compound	symmetry	theory	result
monoclinic Hf2N2O	Cc	r2SCAN	volume of the unit cell (20 atoms) 248.5 Å³
triclinic BiMoSbSe5	P1	r²SCAN+rVV10	unit-cell volume (80 atoms) 2190 Å³; volume per atom 27.37 Å³
hexagonal LaPd2Ag3	P6/mmm	SevenNet-l3i5 (machine-learned potential)	unit cell volume 123.1 Å³; number of atoms in the cell 6
tetragonal Mg6AuGa	I4/mmm	PBEsol	unit cell volume (16 atoms) 318.2 Å³
hexagonal La2CoGe3	P6/mmm	r2SCAN	unit cell volume 268.3 Å³; number of atoms in the cell 12
Lu2CCl2	R-3m	HSE06+D3(BJ)	unit cell volume (hexagonal axes, Z = 3) 295.0 Å³
Ta	Im-3m	r2SCAN	conventional cell volume (2 atoms) 36.09 Å³
cubic TiMnFeAl	F-43m	r2SCAN	unit cell volume 220.0 Å³; number of formula units Z 4